Simulation summary

Task: estimate the r2SCAN result for orthorhombic Ga2SrS4 [Cccm] (T/K = 300).
Answer: wavenumber below which vibrational modes carry 50% of the heat current 51 cm-1 and wavenumber below which vibrational modes carry 90% of the heat current 148 cm-1

Q: What does OFR2 give for rhombohedral Hf3CN [R3m]?
A: The volume is 14.1 Å3/atom.

Q: What does r2SCAN give for cubic V3LiSe4 [P-43m]?
A: The formation energy per atom is -0.87 eV atom⁻¹.

Task: estimate the r2SCAN result for MgCdO2 [Cm] (at 600 K).
Answer: median velocity of phonons carrying heat along the best-conducting direction 2.5 km s⁻¹ and median phonon lifetime (heat-carrying modes, κ_max direction) 4.9 ps

Task: estimate the HSE06 result for triclinic Nb2FeSr3O9 [P-1].
Answer: calculated band-gap energy 1.65 eV

Q: What does r2SCAN+rVV10 give for Cs3In2Bi3 [Cmcm]?
A: The mean Bader charge on cesium atoms is 0.67 e, the mean Bader charge on indium atoms is 0.22 e and the mean Bader charge on bismuth atoms is -0.82 e.

Task: estimate the r2SCAN+U result for brookite TiO2.
Answer: calculated lowest direct bandgap 2.83 eV
As measured, TiO2 (Pbca) has a band gap of 3.0 eV (brookite).

Q: What does r2SCAN give for hexagonal AlZrPt2 [P63/mmc]?
A: The optical reflectivity R at 450 nm is 50 %, the optical reflectivity R at 550 nm is 38 %, the optical reflectivity R at 633 nm is 37 % and the optical reflectivity R at 650 nm is 37 %.

Task: estimate the r2SCAN result for PuIr3B2 [P6/mmm].
Answer: N(E) within ~0.2 eV of EF 0.384 states/eV per atom, spin polarization near EF 64.36 %, shear modulus (VRH average) 147.1 GPa, Young's modulus E in the Hill approximation 371.5 GPa, second-order elastic constant C11 439.1 GPa and second-order elastic constant C12 161.8 GPa

Task: estimate the r2SCAN result for the (100) face of wurtzite-derived Mg2SbN3 (top layer Mg, then N, from the bulk band edges).
Answer: CBM depth below vacuum 3.04 eV

Task: estimate the r2SCAN+U result for CrNbO4 [I41md] (at 600 K).
Answer: a-axis lattice thermal conductivity of a single 100 nm grain 3.5 W/(m K), intragranular κ_lat along the b axis (grain size 100 nm) 3.5 W/(m K) and lattice thermal conductivity κL of an individual 100 nm crystallite along the c axis 4.4 W/(m K)

Q: What does BEEF-vdW give for the (100) face of tetragonal Sc4SiSe3 [I4/mmm] (t_film = 13.5 Å)?
A: The N(E) within ~0.2 eV of EF is 0.495 states/eV per atom.

Task: estimate the r2SCAN+U result for La2CuTcO6 [P21/c].
Answer: net magnetic moment μ 0.20 μ_B/atom

Q: What does r2SCAN+rVV10 give for monoclinic TaRbCl6 [C2/c]?
A: The principal component of the electric field gradient at the rubidium site is -0.27 ×10²¹ V/m², the EFG asymmetry (Rb) is 0.54, the magnitude of CQ(Rb) is 0.856 MHz, the maximum rubidium nuclear quadrupole resonance (NQR) frequency is 0.448 MHz, the principal component of the electric field gradient at the tantalum site is -0.70 ×10²¹ V/m² and the EFG asymmetry (Ta) is 0.84.

Task: estimate the HSE06 result for a complex of a C-for-Al substitution and a Zr-for-Al substitution in α-Al2O3 (remark: C_Al–Zr_Al(0) has rearranged away from the named sites).
Answer: (2+/0) CTL above the VBM 4.20 eV and (2+/0) CTL below the CBM 3.90 eV

Q: What does r2SCAN+rVV10 give for NpCCl [C2/m]?
A: The hole effective mass along b is 1.4 mₑ, the hole effective mass at 12° from the normal to the bc plane is 4.5 mₑ and the hole effective mass at 12 degrees from the crystallographic c direction is 20 mₑ.